Computed values

Within r2SCAN with HSE06 band edges, S vacancy in AgMg2GaS4 [I-42m] (in the growth that favours it most) is found to have a formation energy with Fermi level in mid gap of 2.49 eV.

Within r2SCAN with HSE06 band edges, the point defect Zr(Y) in 2H-YCuO₂ (in the growth that favours it most) is found to have a formation energy with Fermi level in mid gap of 1.68 eV.

Within r2SCAN with HSE06 band edges, the point defect F(O) in RbLuO₂ [R3̄m, No. 166] (in the growth that favours it most) (remark: further charges may be stable) is found to have a formation energy with Fermi level in mid gap of 0.27 eV.

Within r2SCAN+rVV10 with HSE06 band edges, the point defect V(Te) in Sn₃TeSe₈ [R3̄m, No. 166] (in the growth that favours it most) is found to have a formation energy with Fermi level in mid gap of 1.50 eV.

The point defect F(S) in barium disulfide (BaS₂) [C2/c, No. 15] (in the growth that favours it most) was studied in r2SCAN+rVV10 with HSE06 band edges (remark: further charges may be stable), where its formation energy with Fermi level in mid gap equals 1.30 eV.

The point defect N(S) in ScAsS₃ [Pnma, No. 62] (site 4c at 0.3 0.25 0.21, in the growth that favours it most) was studied in r2SCAN+rVV10 with HSE06 band edges, where its formation energy with Fermi level in mid gap equals 2.59 eV.

Within r2SCAN with HSE06 band edges, the point defect Srᵢ in δ′-strontium metasilicate (in the growth that favours it most) (remark: further charges may be stable) is found to have a formation energy with Fermi level in mid gap of 3.57 eV.

Within r2SCAN with HSE06 band edges, the point defect C(P) in Ca₃InP₃ [Pnma, No. 62] (site 4c at 0.05 0.25 0.37, in the growth that favours it most) (remark: further charges may be stable) is found to have a formation energy with Fermi level in mid gap of 2.33 eV.

Ba vacancy in BaMg2P2 [P-3m1] (in the growth that favours it most) was studied in r2SCAN+rVV10 with HSE06 band edges, where its formation energy with Fermi level in mid gap equals 1.83 eV.

The point defect Si(Al) in YAB (yttrium aluminum borate) [R32, No. 155] (in the growth that favours it most) was studied in r2SCAN with HSE06 band edges, where its formation energy with Fermi level in mid gap equals 0.64 eV.

O vacancy in Ba2WO5 [Pnma] (site 4a at 0 0 0, in the growth that favours it most) was studied in r2SCAN with HSE06 band edges (remark: further charges may be stable), where its formation energy with Fermi level in mid gap equals -1.67 eV.

F on O's site in Sc2TeO6 [P42/mnm] (site 4f at 0.29 0.29 0, in the growth that favours it most) was studied in r2SCAN with HSE06 band edges, where its formation energy with Fermi level in mid gap equals 0.70 eV.

Within r2SCAN with HSE06 band edges, O vacancy in Zn3BeO4 [Pmn21] (site 4b at 0.22 0.68 0.6, in the growth that favours it most) (remark: further charges may be stable) is found to have a formation energy with Fermi level in mid gap of 0.75 eV.

Within r2SCAN with HSE06 band edges, the point defect F(N) in orthorhombic tantalum(V) nitride (site 8f at 0 0.05 0.12, in equilibrium with the phases into which the crystal would decompose) (remark: further charges may be stable) is found to have a formation energy with Fermi level in mid gap of -1.18 eV.

Within r2SCAN+rVV10 with HSE06 band edges, the point defect Sb(Se) in ScSbSe₃ [R3m, No. 160] (site 3a at 0 0 0.82, in the growth that favours it most) is found to have a formation energy with Fermi level in mid gap of -0.24 eV.

The point defect Ca(Y) in spinel Y₂MgS₄ [Fd3̄m, No. 227] (in the growth that favours it most) was studied in r2SCAN with HSE06 band edges (remark: further charges may be stable), where its formation energy with Fermi level in mid gap equals 0.72 eV.